Computed values

GeSn₄Te₅ [#79] by PET-OMAD-S (machine-learned potential) -> cell volume 600.3 Å³, number of formula units Z 2
rutile GeO2 [P42/mnm] by PBE+D3 -> cell volume 57.48 Å³, number of atoms in the cell 6
ScKTe2 [R3m] by HSE06 hybrid DFT -> cell volume (hexagonal axes, 12 atoms) 429.8 Å³
CuAu-ordered GaInSb₂ by r2SCAN meta-GGA -> cell volume (4 atoms) 128.0 Å³, volume per atom 32.00 Å³
CaSr₂ [#62] by HSE06 hybrid DFT -> cell volume 619.6 Å³, number of formula units Z 4
EuVO4 [I41/amd] by r2SCAN+D4 -> cell volume 331.7 Å³, number of atoms in the cell 24
CuKS₄Y₂ [#63] by r2SCAN meta-GGA -> cell volume (Z = 4) 728.0 Å³, volume per atom 22.75 Å³
BrIMg₂Se [#12] by rVV10 -> cell volume 538.4 Å³, number of formula units Z 4
Ba₄O₁₂SnZr₃ [#123] by r2SCAN meta-GGA -> cell volume 293.7 Å³, number of atoms in the cell 20, volume per atom 14.68 Å³
CdAl7 [Fm-3m] by BLYP -> cell volume 604.6 Å³, number of formula units Z 4
AsIn₄P₃ [#31] by r2SCAN+rVV10 -> cell volume (16 atoms) 417.8 Å³, volume per atom 26.11 Å³
ε-dititanium nitride by vdW-DF -> cell volume (6 atoms) 76.84 Å³, volume per atom 12.81 Å³
Co₈Hf₃Sc [#160] by r2SCAN meta-GGA -> cell volume (hexagonal axes, Z = 3) 469.8 Å³
L12 Fe₃Ga by WC -> cell volume 47.37 Å³, number of atoms in the cell 4, volume per atom 11.84 Å³
Si₄Y₂Zr₃ [#14] by r2SCAN meta-GGA -> cell volume (18 atoms) 363.6 Å³
CoIn₃Pd₂ [#164] by DFT (PBEsol) -> cell volume (6 atoms) 98.40 Å³, volume per atom 16.40 Å³